Calculated properties

Task: estimate the vdW-DF2 result for Rb3SbSe4 in I-43m.
Answer: E_form -1.0 eV/atom

Task: estimate the PET-OMat-S (machine-learned potential) result for Hf2GaBi3 in P-4m2.
Answer: E_form -0.1 eV/atom

Q: What does r2SCAN meta-GGA give for PdPt5Ga2 in Pbam?
A: The E_form is -0.5 eV/atom.

Task: estimate the WC result for Sr2CuO2Cl in R-3m (remark: doubtful: it includes the strain energy of another functional's geometry).
Answer: E_form -2.2 eV/atom

In experiments on BaAl2Si2O8 (phase not stated), the formation enthalpy is -4222.1 kJ/mol (298 K).
Task: estimate the r2SCAN meta-GGA result for paracelsian (BaAl2Si2O8).
Answer: E_form -3.3 eV/atom

Q: What does r2SCAN meta-GGA give for CeY2PuSe4 in P2/m?
A: The E_form is -2.0 eV/atom.

Q: What does HSE06 hybrid DFT give for Al2Te5 in C2/m (remark: doubtful: it includes the strain energy of another functional's geometry)?
A: The E_form is -0.1 eV/atom.

Q: What does r2SCAN+rVV10 give for La4SbAsTe2 in P2/m?
A: The E_form is -1.8 eV/atom.